formula, space group, system, method, remark, result
ordered MgTe0.75S0.25, "Pmn2_1, orthorhombic", "vacancy on the S sublattice, at the chemical potential limit most favorable to the defect", r2SCAN+rVV10 with HSE06 band edges, further charges may be stable, defect formation energy of the +2 charge state for EF at the valence band edge -1.35 eV; defect formation energy of the +1 charge state for EF at the valence band edge 0.04 eV; defect formation energy of the 0 charge state for EF at the valence band edge 1.21 eV; defect formation energy of the -1 charge state for EF at the valence band edge 4.27 eV; defect formation energy of the -2 charge state for EF at the valence band edge 8.10 eV
LuFe2Si2, "I4/mmm, tetragonal", -, r²SCAN, -, real permittivity ε′ at 633 nm 1.3; imaginary part of the dielectric function at 633 nm 15
HfPt8, "I4/mmm, tetragonal", -, r²SCAN, -, DOS at EF 0.93 per eV per atom
P63/m Si3N4(0001) on Fd-3m C(111), -, -, r2SCAN+rVV10, -, d_min (film–substrate) 1.53 Å
BaSiF6, R-3m, -, r²SCAN, has imaginary modes, εs 7.3
kesterite copper zinc tin sulfide, -, "Sc replacing Sn, 1 of 4 replaced", r²SCAN, -, substitution energy E_sub -3.17 eV
ZrFe, Pm-3m, -, r²SCAN, -, magnetization M 0.00 μB/atom
(Al0.9375Sc0.0625)2O3, "R-3c, rhombohedral", disordered solid solution, HSE, -, theoretical band gap Eg 7.56 eV
CrPuO4(OH)2, "P-1, triclinic", -, HSE, -, theoretical direct gap Eg^dir 1.39 eV
(H3O)C2O2Cl3·5H2O, "P-1, triclinic", -, r2SCAN+rVV10, -, CBM effective mass 43.00 m_0
cubic double perovskite Rb2NaBiF6, -, -, r²SCAN, -, bulk-to-shear modulus ratio 2.02; compressional wave velocity 3.70 km s⁻¹; sound velocity vT (shear mode) 2.02 km s⁻¹; average elastic wave velocity vm 2.25 km s⁻¹; Debye temp. 255 K; lower limit of lattice thermal conductivity 0.62 W/m·K
TaNi6Cu, P-6m2, -, r2SCAN+rVV10, -, average volume per atom 11.2 Å³/atom